Calculated properties

crystal & symmetry & theory & result \\
\hline
FePd4Au5 & No. 12 & r2SCAN & ΔE_hull 52 meV/atom; cohesive energy 3.89 eV/atom; DOS at the Fermi level 0.53 per eV per atom; bare Sommerfeld coefficient 12.5 mJ/(mol K²); volumetric mass density 15.21 g/cm^3; spin-orbit-corrected formation energy per atom -0.082 eV/atom \\
PdPtAl2 & No. 225 & r2SCAN & ΔE_hull 59 meV/atom; cohesive energy 5.22 eV/atom; DOS at the Fermi level 0.30 per eV per atom; bare Sommerfeld coefficient 2.84 mJ/(mol K²); volumetric mass density 10.33 g/cm^3; spin-orbit-corrected formation energy per atom -0.958 eV/atom \\
V2In2N & No. 166 & PBEsol+DMFT & electronic specific-heat coefficient γ 11.570 mJ/(mol K²) \\
LiSr2SiO4F & P21/m & r2SCAN & Cv (T = 50 K) 35.1 J/(mol K); Cv (T = 100 K) 84.6 J/(mol K); Cv (T = 200 K) 141.3 J/(mol K); Cv (T = 298 K) 171.0 J/(mol K); Cv (T = 600 K) 205.2 J/(mol K); Cv (T = 1000 K) 216.9 J/(mol K) \\
Sc4Rh2PtAu & No. 166 & r2SCAN & ΔE_hull 44 meV/atom; cohesive energy 5.55 eV/atom; DOS at the Fermi level 0.53 per eV per atom; bare Sommerfeld coefficient 9.92 mJ/(mol K²); volumetric mass density 9.18 g/cm^3; spin-orbit-corrected formation energy per atom -1.040 eV/atom \\
HfTi2 & No. 191 & r2SCAN & ΔE_hull 0.0 meV/atom; cohesive energy 5.26 eV/atom; DOS at the Fermi level 0.57 per eV per atom; bare Sommerfeld coefficient 4.05 mJ/(mol K²); volumetric mass density 7.93 g/cm^3; spin-orbit-corrected formation energy per atom -0.021 eV/atom \\
Tl2CaO2 & No. 166 & r2SCAN+rVV10 & phonon entropy at 50 K 29.5 J/(mol K); phonon entropy at 100 K 68.0 J/(mol K); phonon entropy at 200 K 128.5 J/(mol K); phonon entropy at 298 K 171.5 J/(mol K); phonon entropy at 600 K 254.0 J/(mol K); phonon entropy at 1000 K 317.0 J/(mol K) \\
CsMnIrH6 & No. 198 & PET-OMat, harmonic, at constant volume, on a structure that the potential relaxed and DFT didn't & harmonic heat capacity at 298 K by a learned potential 117.0 J/(mol K) \\